{"formula": "Na3Bi", "sg": "Fm-3m", "xc": "r²SCAN", "unit cell volume [Å³]": 439.5, "number of atoms in the cell": 16}
{"formula": "Sc2S", "sg": "P-3m1", "xc": "r2SCAN+rVV10", "unit cell volume (Z = 1) [Å³]": 61.59, "volume per atom [Å³]": 20.53}
{"formula": "Zn5S3SeTe", "sg": "C2221", "xc": "Stillinger-Weber (force field)", "unit-cell volume [Å³]": 885.0, "number of formula units Z": 4}
{"formula": "GaAlSb2", "sg": "P2/m", "xc": "GGA-PBEsol", "cell volume (8 atoms) [Å³]": 235.2}
{"formula": "ZrTiCoNiGe2", "sg": "Pm", "xc": "GGA-PBEsol", "unit cell volume (12 atoms) [Å³]": 171.7}
{"formula": "ZrCoPdIn", "sg": "F-43m", "xc": "GGA-PBEsol", "volume of the conventional unit cell [Å³]": 260.6, "number of atoms in the cell": 16}
{"formula": "InAlSb2", "sg": "P3m1", "xc": "PET-OMAD-S (machine-learned potential)", "conventional cell volume [Å³]": 126.8, "number of formula units Z": 1, "volume per atom [Å³]": 31.71}
{"formula": "ZrTiSi2", "sg": "Pmn21", "xc": "r²SCAN", "volume of the unit cell (8 atoms) [Å³]": 129.7, "volume per atom [Å³]": 16.22}
{"formula": "TiMoPt2", "sg": "Pmma", "xc": "r²SCAN", "cell volume [Å³]": 121.8, "number of formula units Z": 2, "volume per atom [Å³]": 15.23}
{"formula": "Rb4BiF", "sg": "Cmcm", "xc": "r2SCAN+rVV10", "conventional cell volume [Å³]": 913.0, "number of formula units Z": 4, "volume per atom [Å³]": 38.04}
{"formula": "VTeI", "sg": "P21/m", "xc": "r2SCAN+rVV10", "cell volume [Å³]": 174.6, "number of atoms in the cell": 6}
{"formula": "LiNbO3", "sg": "C2/m", "xc": "GGA-PBEsol", "conventional cell volume [Å³]": 237.9, "number of atoms in the cell": 20}